Calculated properties

Cd4Hg3Te6I2 [P3m1] | r2SCAN+rVV10 | unit cell volume: 533.5 Å³ | number of atoms in the cell: 15
Zn3NiSr [Cmcm] | r2SCAN | volume of the unit cell (20 atoms): 364.2 Å³ | volume per atom: 18.21 Å³
PbInPd [Ima2] | LDA | volume of the unit cell (Z = 4): 248.2 Å³ | volume per atom: 20.69 Å³
InPt2U2 [P4/mbm] | PBEsol (remark: not the ground state) | volume of the unit cell (10 atoms): 211.4 Å³
GeSi6C7 [Imm2] | PET-OMat-S (machine-learned potential) | volume of the conventional unit cell (28 atoms): 299.8 Å³
Co2BiSrO6 [C2] | r2SCAN | volume of the conventional unit cell: 285.2 Å³ | number of atoms in the cell: 20
AuIr2Lu2YMg3 [Amm2] | r2SCAN | cell volume (Z = 2): 367.5 Å³ | volume per atom: 20.42 Å³
SrAgP [P63/mmc] | PBEsol+D3(BJ) | unit cell volume (Z = 2): 128.5 Å³
YGe3 [Cmcm] | HSE06 | unit-cell volume: 328.4 Å³ | number of atoms in the cell: 16
Rh2NiTi3 [P4/mmm] | HISS | volume of the conventional unit cell: 84.33 Å³ | number of atoms in the cell: 6
C2H2BClF3N [P-1] | r2SCAN+rVV10 | conventional cell volume (Z = 4): 473.6 Å³
CsCl-type CaPd [Pm-3m] | SCAN | unit cell volume: 42.73 Å³ | number of formula units Z: 1 | volume per atom: 21.37 Å³